DFT results

| formula | space group | method | result |
|---|---|---|---|
| Ag<sub>3</sub>Zn | No. 221 | GGA-PBE | cell volume V 68.18 Å³; number of atoms in the cell 4; volume per atom 17.04 Å³ |
| AlB2-type ScB2 | P6/mmm | r²SCAN | cell volume 30.15 Å³; number of atoms in the cell 3; volume per atom 10.05 Å³ |
| SbZn | No. 2 | GGA-PBEsol | unit cell volume 100.6 Å³; number of formula units Z 2 |
| HMnSe<sub>2</sub> | No. 63 | PET-OMat-S (machine-learned potential) | conventional cell volume 306.4 Å³; number of formula units Z 4 |